Task: estimate the DFT (r2SCAN) result for KCa2(HPO4)(H2PO4)3·2H2O in P1.
Answer: Ps 3.3 μC/cm2, upper-bound estimate of the polarization reversal barrier Eb 3.8 meV/atom, upper limit on the depth of the polar energy well 3.8 meV/atom, upper bound on the ideal switching field 26.1 MV/cm and E_nonpolar − E_polar 3.8 meV/atom

Q: What does DFT (r2SCAN) give for SrZrO3 in P4mm?
A: The Ps is 30.0 μC/cm2, the upper-bound estimate of the polarization reversal barrier Eb is 2.2 meV/atom, the upper limit on the depth of the polar energy well is 2.2 meV/atom, the upper bound on the ideal switching field is 1.3 MV/cm and the E_nonpolar − E_polar is 2.2 meV/atom.